First-principles data

Ge1 Mo1 O4 in I41/a by DFT (r2SCAN) → net magnetic moment μ 0.00 μB per atom
Sr2ZnN2 in I4/mmm, +2.25% biaxial strain in the (001) plane, other dimensions held by DFT (PBEsol) → strain energy 8.554 meV/atom, mean in-plane stress σ∥ (positive = tensile) 3.165 GPa
Re1 S1 Se1 in F-43m by r2SCAN+rVV10 → ΔEf -0.57 eV atom⁻¹
α-GeTe in R3m, -2% biaxial strain in the (0001) plane by DFT (r2SCAN) → lowest optical phonon frequency at Γ (imaginary shown as negative) 123.6 cm⁻¹
Fe3 O11 S2 Tl2 in P321 by DFT (r2SCAN) → FM stabilisation energy against the most favourable competing order -175 meV per magnetic atom
NaLi3 in Fm-3m by PET-OMAD-S (machine-learned potential) → frequency of the highest optical mode at Γ in the computed cell 268.9 cm⁻¹, ΔE_mix vs. Im-3m Li and Im-3m Na 38.48 meV/atom
Cu1 F2 O3 W1 in Cc, transition: Néel by r2SCAN linear response, mean field → linear-response MFA antiferromagnetic transition temperature T_N 22 K
hcp Cd, at 4 GPa by WC (remark: doubtful: the cell's symmetry or starting geometry may have kept it from a lower structure) → DOS within ~0.2 eV of EF 0.330 states/eV per atom, average Fermi velocity 11.31 10⁵ m/s
Al1 Mo1 Ti2 in Fm-3m by phonons alone in PBEsol, at 300 K → electron mean free path λ (300 K) 3.7 nm
Cd4 O1 Ti2 in P-3m1 by DFT (r2SCAN) → mass density 7.66 g/cm^3, formation energy with respect to competing phases 48 meV/atom, cohesive energy per atom 3.16 eV atom⁻¹, total DOS at the Fermi energy 0.45 per eV per atom
AgSbSe2 in R-3m by r2SCAN+rVV10 → average volume per atom 23.4 A^3/atom
CaGeN2 in Pna21 by DFT (r2SCAN) → average volume per atom 13.6 A^3/atom